Simulation summary

Q: What does ensemble Monte Carlo (on r2SCAN's valleys corrected by HSE06) give for MgZnO2 (P-6m2)?
A: The electron peak velocity v<sub>peak</sub> is 2.56 10⁷ cm/s, the E-field to attain 90% of max. electron velocity is 370 kV/cm, the longitudinal electron mobility (∥ E, Monte Carlo) is 200 cm² V⁻¹ s⁻¹, the mean electron energy ⟨E⟩ (F = 300 kV/cm) is 0.147 eV, the electron v<sub>avg</sub> from x = 0 to 50 nm under an applied field of 300 kV/cm is 1.83 10⁷ cm/s and the electron drift velocity at 300 kV/cm is 1.94 10⁷ cm/s.